Calculated properties

rhombohedral AlMg2SbO6 [#146], electrons; r²SCAN + SOC; Seebeck coefficient at 600 K and a carrier concentration of 1e+18 cm⁻³ -474 uV/K; Seebeck coefficient at 600 K and a carrier concentration of 1e+19 cm⁻³ -279 uV/K; Seebeck coefficient at 600 K and a carrier concentration of 1e+20 cm⁻³ -111 uV/K
BiInS [C2/m], electrons; r²SCAN + SOC (remark: The undoped crystal's own electrons and holes change the coefficient by 10 μV/K or more up to 10¹⁸ per cm³ at 600 K and up to 10¹⁹ at 900 K, and the second set's often at heavier doping and lower temperature too. Those values hang on the gap, and on giving electrons and holes the same relaxation time. r2SCAN usually makes a gap too narrow. HSE06 gives these bands a gap of 0.41 eV); Seebeck coefficient at 600 K and a carrier concentration of 1e+18 cm⁻³ -147 uV/K; Seebeck coefficient at 600 K and a carrier concentration of 1e+19 cm⁻³ -221 uV/K; Seebeck coefficient at 600 K and a carrier concentration of 1e+20 cm⁻³ -89 uV/K
CaAgGaF6 [P-31c], holes; r²SCAN + SOC (remark: The holes are so heavy that they may hop rather than move in bands, which the calculation assumes); Seebeck coefficient at 600 K and a carrier concentration of 1e+18 cm⁻³ 848 uV/K; Seebeck coefficient at 600 K and a carrier concentration of 1e+19 cm⁻³ 649 uV/K; Seebeck coefficient at 600 K and a carrier concentration of 1e+20 cm⁻³ 451 uV/K; Seebeck coefficient at 600 K and a carrier concentration of 1e+21 cm⁻³ 251 uV/K
PbS [Cmcm], holes; r²SCAN + SOC (remark: The undoped crystal's own electrons and holes change the coefficient by 10 μV/K or more up to 10¹⁸ per cm³ at 900 K, and the second set's often at heavier doping and lower temperature too. Those values hang on the gap, and on giving electrons and holes the same relaxation time. r2SCAN usually makes a gap too narrow. HSE06 gives these bands a gap of 1.29 eV); Seebeck coefficient at 600 K and a carrier concentration of 1e+18 cm⁻³ 582 uV/K; Seebeck coefficient at 600 K and a carrier concentration of 1e+19 cm⁻³ 386 uV/K; Seebeck coefficient at 600 K and a carrier concentration of 1e+20 cm⁻³ 206 uV/K; Seebeck coefficient at 600 K and a carrier concentration of 1e+21 cm⁻³ 80 uV/K
orthorhombic PdCaP2O7 [#74], holes; r²SCAN + SOC (remark: The undoped crystal's own electrons and holes change the coefficient by 10 μV/K or more up to 10¹⁸ per cm³ at 600 K and up to 10¹⁹ at 900 K, and the second set's often at heavier doping and lower temperature too. Those values hang on the gap, and on giving electrons and holes the same relaxation time. r2SCAN usually makes a gap too narrow. HSE06 gives these bands a gap of 2.38 eV); Seebeck coefficient at 600 K and a carrier concentration of 1e+18 cm⁻³ 648 uV/K; Seebeck coefficient at 600 K and a carrier concentration of 1e+19 cm⁻³ 501 uV/K; Seebeck coefficient at 600 K and a carrier concentration of 1e+20 cm⁻³ 302 uV/K; Seebeck coefficient at 600 K and a carrier concentration of 1e+21 cm⁻³ 88 uV/K
LaYS2F2 [P4mm], holes; HSE06 + SOC; Seebeck coefficient at 600 K and a carrier concentration of 1e+18 cm⁻³ 645 uV/K; Seebeck coefficient at 600 K and a carrier concentration of 1e+19 cm⁻³ 448 uV/K; Seebeck coefficient at 600 K and a carrier concentration of 1e+20 cm⁻³ 264 uV/K; Seebeck coefficient at 600 K and a carrier concentration of 1e+21 cm⁻³ 126 uV/K
monoclinic Ba2Sc2B4O11 [#15], holes; HSE06 + SOC; Seebeck coefficient at 600 K and a carrier concentration of 1e+18 cm⁻³ 734 uV/K; Seebeck coefficient at 600 K and a carrier concentration of 1e+19 cm⁻³ 535 uV/K; Seebeck coefficient at 600 K and a carrier concentration of 1e+20 cm⁻³ 337 uV/K; Seebeck coefficient at 600 K and a carrier concentration of 1e+21 cm⁻³ 138 uV/K
rock-salt zinc(II) oxide, electrons; r²SCAN + SOC; Seebeck coefficient at 600 K and a carrier concentration of 1e+18 cm⁻³ -388 uV/K; Seebeck coefficient at 600 K and a carrier concentration of 1e+19 cm⁻³ -200 uV/K; Seebeck coefficient at 600 K and a carrier concentration of 1e+20 cm⁻³ -64 uV/K
monoclinic VTaO5 [#14], holes; HSE06 hybrid DFT; Seebeck coefficient at 600 K and a carrier concentration of 1e+18 cm⁻³ 752 uV/K; Seebeck coefficient at 600 K and a carrier concentration of 1e+19 cm⁻³ 553 uV/K; Seebeck coefficient at 600 K and a carrier concentration of 1e+20 cm⁻³ 355 uV/K; Seebeck coefficient at 600 K and a carrier concentration of 1e+21 cm⁻³ 158 uV/K
orthorhombic lead zirconium oxide [#74], holes; HSE06 + SOC; Seebeck coefficient at 600 K and a carrier concentration of 1e+18 cm⁻³ 622 uV/K; Seebeck coefficient at 600 K and a carrier concentration of 1e+19 cm⁻³ 425 uV/K; Seebeck coefficient at 600 K and a carrier concentration of 1e+20 cm⁻³ 237 uV/K; Seebeck coefficient at 600 K and a carrier concentration of 1e+21 cm⁻³ 95 uV/K
Zr3TiO8 [I-42m], electrons; r²SCAN + SOC; Seebeck coefficient at 600 K and a carrier concentration of 1e+18 cm⁻³ -774 uV/K; Seebeck coefficient at 600 K and a carrier concentration of 1e+19 cm⁻³ -576 uV/K; Seebeck coefficient at 600 K and a carrier concentration of 1e+20 cm⁻³ -378 uV/K; Seebeck coefficient at 600 K and a carrier concentration of 1e+21 cm⁻³ -186 uV/K
orthorhombic CdCu2SiTe2Se2 [#42], electrons; r²SCAN + SOC (remark: The undoped crystal's own electrons and holes change the coefficient by 10 μV/K or more up to 10¹⁹ per cm³ at 900 K, and the second set's often at heavier doping and lower temperature too. Those values hang on the gap, and on giving electrons and holes the same relaxation time. r2SCAN usually makes a gap too narrow. HSE06 gives these bands a gap of 1.08 eV); Seebeck coefficient at 600 K and a carrier concentration of 1e+18 cm⁻³ -411 uV/K; Seebeck coefficient at 600 K and a carrier concentration of 1e+19 cm⁻³ -233 uV/K; Seebeck coefficient at 600 K and a carrier concentration of 1e+20 cm⁻³ -93 uV/K